{"compound": "monoclinic NaLiGe2Br6", "space_group": "C2/c", "method": "r2SCAN+rVV10", "m_h at 3° to the (100) plane normal [m0]": 2.0, "m_h* (∥ b) [m0]": 2.5, "hole effective mass m_h* at 3° from [001] [m0]": 4.9}
{"compound": "tetragonal Y2Ni3GaGe4", "space_group": "P-4m2", "method": "r2SCAN", "average net Bader charge per Y atom [e]": 1.72, "average net Bader charge per Ni atom [e]": -0.54, "average net Bader charge per Ga atom [e]": 0.14, "average net Bader charge per Ge atom [e]": -0.49}